Calculated properties

Mg<sub>6</sub>Cu<sub>2</sub>AuBi<sub>3</sub> (No. 71) by PBEsol => unit-cell volume 520.9 Å³, number of formula units Z 2, volume per atom 21.70 Å³
lithium nitrate (No. 167) by PBEsol => volume of the unit cell (hexagonal axes, Z = 6) 283.4 Å³, volume per atom 9.448 Å³
Al4GaP3Se3 (Pmm2) by MACE-MPA-0 (machine-learned potential) => conventional cell volume 252.0 Å³, number of formula units Z 1, volume per atom 22.91 Å³
Na<sub>2</sub>Bi<sub>4</sub>O<sub>7</sub> (No. 15) by r²SCAN => unit cell volume (52 atoms) 999.4 Å³, volume per atom 19.22 Å³
Pd<sub>4</sub>H<sub>3</sub> (No. 65) by r²SCAN => unit cell volume 133.7 Å³, number of atoms in the cell 14
Tl<sub>2</sub>Ga<sub>2</sub>SSe<sub>3</sub> (No. 156) by PBE+D3(BJ) => volume of the conventional unit cell 212.8 Å³, number of formula units Z 1, volume per atom 26.60 Å³
NbW<sub>2</sub>Mo (No. 47) by PBE => cell volume V 65.80 Å³, number of formula units Z 1
GaAl<sub>2</sub>PAs<sub>2</sub> (No. 156) by PET-OMAD-S (machine-learned potential) => unit cell volume 131.9 Å³, number of atoms in the cell 6
TaRu<sub>5</sub> (No. 38) by HSE06 => cell volume 167.6 Å³, number of formula units Z 2
MgSiO3 (Pbcn) by r²SCAN => cell volume V 430.0 Å³, number of formula units Z 8
Hf3NbO8 (Cmmm) by SevenNet-0 (machine-learned potential) => conventional cell volume 260.7 Å³, number of atoms in the cell 24
Hg<sub>2</sub>MgZn<sub>3</sub>S<sub>6</sub> (No. 8) by HSE06 => unit cell volume (Z = 2) 536.1 Å³, volume per atom 22.34 Å³